{"compound": "CsNdO2", "space_group": "P63/mmc", "method": "strained cells' stresses (PBEsol)", "longitudinal modulus used as AMSET input [GPa]": 126}
{"compound": "GeMg2O4", "space_group": "Pnma", "system": "temperature: 300, bands: hse06, carriers: electrons, doping: 19", "method": "strained cells' stresses (r2SCAN)", "longitudinal modulus used as AMSET input [GPa]": 223}
{"compound": "BeLi6O4", "space_group": "Cmcm", "system": "temperature: 300, bands: hse06, carriers: holes, doping: 19", "method": "strained cells' stresses (r2SCAN)", "longitudinal modulus used as AMSET input [GPa]": 195}
{"compound": "KGaSbH", "space_group": "P3m1", "system": "temperature: 600, bands: hse06, carriers: electrons, doping: 19", "method": "strained cells' stresses (r2SCAN)", "longitudinal modulus used as AMSET input [GPa]": 54}
{"compound": "AgHoTe2", "space_group": "P-42_1m", "method": "strained cells' stresses (PBEsol)", "longitudinal modulus used as AMSET input [GPa]": 79}
{"compound": "K3Au3P2", "space_group": "R-3m", "system": "temperature: 600, carriers: holes, doping: 19", "method": "strained cells' stresses (r2SCAN+rVV10)", "longitudinal modulus used as AMSET input [GPa]": 45}
{"compound": "Cl4Nb", "space_group": "C2/m", "method": "strained cells' stresses (r2SCAN+rVV10)", "longitudinal modulus used as AMSET input [GPa]": 34}
{"compound": "half-Heusler AuScSn", "space_group": "F-43m", "system": "temperature: 300, carriers: electrons, doping: 19", "method": "r²SCAN", "longitudinal modulus used as AMSET input [GPa]": 169}